formula & space group & system & method & result & expt. \\
\hline
hexagonal C2Cr4GaZn & P-6m2 & - & r2SCAN & energy above the ground-state hull 39 meV/atom; atomisation energy per atom 4.22 eV/atom; electronic DOS g(EF) 0.30 per eV per atom; γ_band 5.60 mJ/(mol K²); ρ 6.38 g cm⁻³ & - \\
orthorhombic NiPY2 & Amm2 & - & r2SCAN & energy above the ground-state hull 67 meV/atom; atomisation energy per atom 5.13 eV/atom; electronic DOS g(EF) 0.63 per eV per atom; γ_band 5.92 mJ/(mol K²); ρ 5.47 g cm⁻³ & - \\
tetragonal Au2Sc3 & P4/mbm & - & r2SCAN & energy above the ground-state hull 57 meV/atom; atomisation energy per atom 4.50 eV/atom; electronic DOS g(EF) 0.90 per eV per atom; γ_band 10.60 mJ/(mol K²); ρ 8.43 g cm⁻³; formation energy with SOC -0.757 eV/atom & - \\
tetragonal CaLa4Te5 & I4/m & - & r2SCAN+rVV10 & energy above the ground-state hull 20 meV/atom; atomisation energy per atom 5.00 eV/atom; electronic DOS g(EF) 0.55 per eV per atom; γ_band 13.0 mJ/(mol K²); ρ 6.14 g cm⁻³; formation energy with SOC -1.832 eV/atom & - \\
tetragonal Cr2O6Sr3 & I4/mmm & - & r2SCAN+U & S_vib at 50 K 13 J/(mol K); S_vib at 100 K 60 J/(mol K); S_vib at 200 K 163 J/(mol K); S_vib at 298 K 245 J/(mol K); S_vib at 600 K 418 J/(mol K); S_vib at 1000 K 553 J/(mol K) & - \\
orthorhombic chromium monoboride (CrB) & Pnma & - & r2SCAN & energy above the ground-state hull 32 meV/atom; atomisation energy per atom 5.23 eV/atom; electronic DOS g(EF) 0.87 per eV per atom; γ_band 4.10 mJ/(mol K²); ρ 6.18 g cm⁻³ & CrB (orthorhombic, Cmcm): density = 6.17 g/cm³ \\
Ag2Sn3Se8 & C2/m & - & r2SCAN+rVV10 & energy above the ground-state hull 92 meV/atom; atomisation energy per atom 3.20 eV/atom; electronic DOS g(EF) 0.30 per eV per atom; γ_band 9.2 mJ/(mol K²); ρ 6.00 g cm⁻³; formation energy with SOC -0.245 eV/atom & - \\
rhombohedral Cr3O8Zn3 & R-3m & - & r2SCAN+U & energy above the ground-state hull 28 meV/atom; electronic DOS g(EF) 0.28 per eV per atom; γ_band 9.4 mJ/(mol K²); ρ 5.50 g cm⁻³ & - \\
tetragonal N2NbTa3Zr2 & P4mm & - & PBEsol+DMFT & γel 10.728 mJ/(mol K²) & - \\
orthorhombic NiSiSr & Pnma & - & r2SCAN & energy above the ground-state hull 13 meV/atom; atomisation energy per atom 4.24 eV/atom; electronic DOS g(EF) 0.52 per eV per atom; γ_band 3.72 mJ/(mol K²); ρ 4.39 g cm⁻³ & - \\
tetragonal HfRh6Ti & P4/mmm & under biaxial strain of +1.2% in the (001) plane & PBEsol+DMFT & γel 20.600 mJ/(mol K²) & - \\
tetragonal CoMg3Y4 & P4/mmm & - & r2SCAN & energy above the ground-state hull 6 meV/atom; atomisation energy per atom 3.40 eV/atom; electronic DOS g(EF) 0.70 per eV per atom; γ_band 13.12 mJ/(mol K²); ρ 3.94 g cm⁻³ & - \\